Computed values

GGA-PBEsol gives Al₄Ag₁₂Mg₁₃Ge₁₆ [I-43m, cubic] a K_0 of 61 GPa.
r2SCAN meta-GGA gives Al₂Sc [I4₁/amd, tetragonal] a K_0 of 86 GPa.
r2SCAN meta-GGA gives CuPtMg₂Ba [P4/nmm, tetragonal] a K_0 of 36 GPa.
r2SCAN meta-GGA predicts that Sn₂Ga₃PtY₃ [P-62m, hexagonal] has a K_0 of 74 GPa.
r2SCAN+U gives beta-VTeO₄ a K_0 of 37 GPa.
r2SCAN meta-GGA gives Zn₅Si₂O₁₀ [C222₁, orthorhombic] a K_0 of 111 GPa.
r2SCAN+U gives Ti₄La₅O₁₅ [P2₁/c, monoclinic] a K_0 of 161 GPa.
r2SCAN meta-GGA predicts that Ti8In4CN3 [P-3m1] has a K_0 of 144 GPa.
r2SCAN meta-GGA predicts that Ba4PdO6 [R-3c] has a K_0 of 84 GPa.
r2SCAN meta-GGA predicts that In₇Pt₂Ca [I4/mmm, tetragonal] has a K_0 of 65 GPa.
r2SCAN meta-GGA predicts that Pt₃Gd [Pm-3m, cubic] has a K_0 of 182 GPa.
r2SCAN meta-GGA predicts that TiHf₃C₄ [Pm-3m, cubic] has a K_0 of 245 GPa.
GGA-PBEsol predicts that Al₂Ga₂BN₅ [Imm2, orthorhombic] has a K_0 of 218 GPa.
r2SCAN meta-GGA gives Fe₅W [P4/mmm, tetragonal] a K_0 of 194 GPa.
r2SCAN meta-GGA predicts that Mn9FeZnAl4B10 [Amm2] has a K_0 of 147 GPa.
r2SCAN meta-GGA predicts that AsSe2 [C2] has a K_0 of 13 GPa.
r2SCAN meta-GGA predicts that Zr₂Se [Pnnm, orthorhombic] has a K_0 of 125 GPa.
r2SCAN meta-GGA predicts that V₂TiC₃ [C2/m, monoclinic] has a K_0 of 302 GPa.
r2SCAN meta-GGA predicts that Mg₄CaS₅ [C2/m, monoclinic] has a K_0 of 74 GPa.
r2SCAN meta-GGA predicts that Y₂LaNC₂ [P-3m1, trigonal] has a K_0 of 122 GPa.
r2SCAN+rVV10 predicts that Ba4BiSbO [Cmcm] has a K_0 of 37 GPa.
r2SCAN meta-GGA gives LaBi2O4Br [P4/mmm] a K_0 of 67 GPa.
r2SCAN meta-GGA gives PdIrLa₂Ge₄ [Amm2, orthorhombic] a K_0 of 105 GPa.
r2SCAN meta-GGA predicts that InScY [P6₃/mmc, hexagonal] has a K_0 of 63 GPa.